Computed values

Formula  Space group  Theory  Result
CaPdF4  #140  hybrid DFT (HSE06)  calculated Eg^dir 3.43 eV
RhPd2Al4  Cmmm  DFT (r2SCAN)  ωp 5.39 eV; rms Fermi velocity ⟨v_F²⟩^(1/2) 7.84 ×10⁵ m/s; resistivity–mean free path product (ρλ) 13.8 ×10⁻¹⁶ Ω m²; smallest intraband plasma frequency 4.86 eV; Drude plasma energy (maximum over directions) 5.76 eV; resistivity–mean free path product along the best axis 12.3 ×10⁻¹⁶ Ω m²